Calculated properties

Crystal	Theory	Cell volume [Å³]	Number of atoms in the cell	Volume per atom [Å³]
alpha-PbO2-type GeO2	TM	111.6	12	9.300